Simulation summary

Q: What does r²SCAN+rVV10 give for Li6BiH2I (P63/mmc)?
A: The net magnetic moment is 0.00 μB/formula unit.

Q: What does r²SCAN+rVV10 give for Ra2VS4 (P21/m, no. 11)?
A: The net magnetic moment is 0.00 μB/formula unit.

Q: What does r²SCAN+rVV10 give for C15H15CuN2O6P (P-1, no. 2)?
A: The net magnetic moment is 1.00 μB/formula unit.

Task: estimate the DFT (r2SCAN) result for Ga5Al7O16 (R3m, no. 160).
Answer: net magnetic moment 0.00 μB/formula unit

Task: estimate the r²SCAN+rVV10 result for CdAsP (Pna21, no. 33).
Answer: net magnetic moment 0.00 μB/formula unit

Task: estimate the r²SCAN+U result for BaTm2NiO5 (Immm, no. 71) (remark: 4f moments left out).
Answer: net magnetic moment 0.00 μB/formula unit

Task: estimate the DFT (r2SCAN) result for FeZn3 (R-3m).
Answer: net magnetic moment 0.5 μB/formula unit

Q: What does DFT (r2SCAN) give for Rb2Sc6S9 (P-31m, no. 162)?
A: The net magnetic moment is 0.00 μB/formula unit.